Co2Pt2Cu3 (space group R3m) was studied in PBEsol, where its formation energy equals 0.1 eV/atom. Cr3Ta2Si (space group #194) was studied in r2SCAN, where its formation energy equals -0.3 eV/atom. Within r2SCAN, molybdenum oxytrifluoride (space group #63) is found to have a formation energy of -2.6 eV/atom. Nb2CP MAX phase was studied in r2SCAN, where its formation energy equals -0.9 eV/atom. Bi2Au3KRb2 (space group #166) was studied in r2SCAN, where its formation energy equals -0.4 eV/atom. Within r2SCAN, ScHo3O6 (space group #148) is found to have a formation energy of -3.9 eV/atom. Within LDA+SOC, Sr4SeTe3 (space group #65) is found to have a formation energy of -1.8 eV/atom. OsBaF6 (space group #166) was studied in HSE06, where its formation energy equals -2.7 eV/atom. Ti2EuNaO6 (space group #31) was studied in r2SCAN, where its formation energy equals -3.1 eV/atom. Within r2SCAN, Hf3FeNi2 (space group Cmmm) is found to have a formation energy of -0.3 eV/atom. Within r2SCAN, YMgNi2 (space group Amm2) is found to have a formation energy of -0.2 eV/atom. W2Mo2S5Te3 (space group #156) was studied in rVV10, where its formation energy equals -0.6 eV/atom. Ac2HoK3Se6 (space group #12) was studied in r2SCAN+rVV10, where its formation energy equals -2.1 eV/atom. Zn2Cr3N (space group #213) was studied in r2SCAN, where its formation energy equals -0.3 eV/atom. Within r2SCAN+rVV10, TiV2MoN2 (space group Imm2) (remark: doubtful: it includes the strain energy of another functional's geometry) is found to have a formation energy of -1.0 eV/atom. Within PET-OMat-S (machine-learned potential), VZr3Ta2N6 (space group #187) is found to have a formation energy of -1.4 eV/atom.